| Formula | Space group | Method | Result |
|---|---|---|---|
| C18H16S2 | No. 2 | r2SCAN+rVV10 | C–H nearest-neighbor distance 1.08 Å; minimum C–C interatomic distance 1.34 Å; C–S nearest-neighbor distance 1.72 Å |
| PrAsSe | No. 129 | DFT (r2SCAN) | minimum As–As interatomic distance 2.85 Å; Pr–Se nearest-neighbor distance 2.98 Å |
| Fe2CoPtN | P4/mmm | DFT (r2SCAN) | Co–N nearest-neighbor distance 1.88 Å; Fe–N nearest-neighbor distance 1.94 Å; Fe–Pt nearest-neighbor distance 2.70 Å |
| C18H11ClN3O4Re | P-1 | r2SCAN+rVV10 | O–H nearest-neighbor distance 0.99 Å; C–H nearest-neighbor distance 1.08 Å; C–O nearest-neighbor distance 1.15 Å; C–N nearest-neighbor distance 1.34 Å; Re–C nearest-neighbor distance 1.89 Å; H–Cl nearest-neighbor distance 2.03 Å |
| MnNi2Pd6 | No. 12 | DFT (r2SCAN) | Mn–Pd nearest-neighbor distance 2.60 Å; Ni–Pd nearest-neighbor distance 2.63 Å |
| SrPtAl | Pbcm | DFT (r2SCAN) | Pt–Al nearest-neighbor distance 2.55 Å; Sr–Pt nearest-neighbor distance 3.21 Å |
| NpCo2Ge2 | No. 139 | DFT (r2SCAN) | Co–Ge nearest-neighbor distance 2.34 Å; Np–Ge nearest-neighbor distance 3.16 Å |
| Pd8ZnAs2 | No. 8 | DFT (r2SCAN) | Pd–As nearest-neighbor distance 2.46 Å; Pd–Zn nearest-neighbor distance 2.53 Å |